With SOGGA11, we obtain for triclinic In2AlGa3As6 [P1] a unit cell volume (12 atoms) of 296.2 Å³. With r²SCAN+SOC, we obtain for Sr2InBi5 [Cmmm] a unit cell volume (16 atoms) of 514.3 Å³. With DFT-PBEsol, we obtain for rhombohedral MoW3Se12 [R-3] a unit cell volume (hexagonal axes) of 1034 Å³ and a number of formula units Z of 3. Calculations on triclinic CdGePAs [P1] with DFT (r2SCAN) yield a unit cell volume (16 atoms) of 381.4 Å³ and a volume per atom of 23.84 Å³. With DFT (r2SCAN), we obtain for trigonal Ti9C4O2 [P-3c1] a unit cell volume of 349.2 Å³ and a number of formula units Z of 2. With PET-MAD-S 1.6 (machine-learned potential), we obtain for cubic Hg3SnS4 [Pm-3m] a unit cell volume (Z = 1) of 173.9 Å³. Calculations on trigonal AuCuSn2 [P-3m1] with SevenNet-0 (machine-learned potential) yield a unit cell volume of 85.17 Å³ and a number of formula units Z of 1. With HSE06+D3, we obtain for trigonal Zr3PtS6Se2 [P3m1] a unit cell volume of 277.6 Å³, a number of formula units Z of 1 and a volume per atom of 23.14 Å³. Calculations on zinc-blende InSb [F-43m] with PW91 yield a unit cell volume (8 atoms) of 288.8 Å³. Calculations on monoclinic InGeS3 [C2/m] with r²SCAN+D3(BJ) yield a unit cell volume of 452.6 Å³ and a number of atoms in the cell of 20. Calculations on triclinic BaSrCaPbSe4 [P1] with hybrid DFT (HSE06) yield a unit cell volume of 738.1 Å³ and a number of formula units Z of 3. With DFT-PBEsol, we obtain for cubic Li2IrSn [F-43m] a unit cell volume (16 atoms) of 239.4 Å³ and a volume per atom of 14.96 Å³. Calculations on rhombohedral Pb5SSe2Te2 [R3m] with PET-MAD-S 1.6 (machine-learned potential) yield a unit cell volume (hexagonal axes, 30 atoms) of 934.8 Å³. Calculations on orthorhombic AgGaS2 with DFT (r2SCAN) yield a unit cell volume of 345.8 Å³, a number of atoms in the cell of 16 and a volume per atom of 21.61 Å³. With DFT-PBEsol, we obtain for rhombohedral TiVMoN3 [R3] a unit cell volume (hexagonal axes, Z = 3) of 165.2 Å³. With r²SCANh, we obtain for KBaCeTaO6 [F-43m] a unit cell volume (Z = 4) of 602.0 Å³. With DFT (r2SCAN), we obtain for orthorhombic Y3O4Br [Cmcm] a unit cell volume (Z = 4) of 553.3 Å³ and a volume per atom of 17.29 Å³. With DFT (r2SCAN), we obtain for Mg5BeNiSe8 [Immm] a unit cell volume (Z = 2) of 611.6 Å³. With r²SCAN+U+rVV10, we obtain for orthorhombic FeCrBr4 [Fdd2] a unit cell volume (Z = 8) of 1227 Å³. Calculations on HfMnGe [P-62m] with DFT (r2SCAN) yield a unit cell volume of 149.0 Å³, a number of formula units Z of 3 and a volume per atom of 16.56 Å³. Calculations on KO2 [Immm] with HSE06+D3 yield a unit cell volume of 100.1 Å³ and a number of formula units Z of 2. Calculations on monoclinic ZrNb5Ru6 [P2/m] with DFT (r2SCAN) yield a unit cell volume (Z = 1) of 192.1 Å³. Calculations on rhombohedral Sb with DFT-PBE yield a unit cell volume (hexagonal axes, 6 atoms) of 190.6 Å³. With DFT-PBEsol, we obtain for orthorhombic Sc3Se2S [Immm] a unit cell volume of 225.7 Å³ and a number of atoms in the cell of 12. With DFT (r2SCAN), we obtain for hexagonal CaAlGeH [P6_3mc] a unit cell volume of 149.2 Å³, a number of atoms in the cell of 8 and a volume per atom of 18.65 Å³. Calculations on K3Os2O7 [I4/mmm] with DFT (r2SCAN) yield a unit cell volume (24 atoms) of 318.2 Å³. With DFT (r2SCAN), we obtain for orthorhombic Al5AsSb4 [Imm2] a unit cell volume of 562.1 Å³ and a number of atoms in the cell of 20. With PET-OMat-S (machine-learned potential), we obtain for tetragonal Tl2LiBiCl6 [P4/mmm] a unit cell volume of 310.9 Å³, a number of atoms in the cell of 10 and a volume per atom of 31.09 Å³. Calculations on CdMg3O4 [Pm] with MACE-MPA-0 (machine-learned potential) yield a unit cell volume (8 atoms) of 106.0 Å³. Calculations on trigonal TaMo2 [P-3m1] with EAM (force field) yield a unit cell volume of 48.87 Å³ and a number of atoms in the cell of 3. Calculations on orthorhombic F [Fmmm] with DFT (LDA) yield a unit cell volume of 91.69 Å³ and a number of atoms in the cell of 8. Calculations on orthorhombic KSnH [Ama2] with PET-OMat-S+D3(BJ) (machine-learned potential) yield a unit cell volume of 318.4 Å³, a number of formula units Z of 4 and a volume per atom of 26.53 Å³.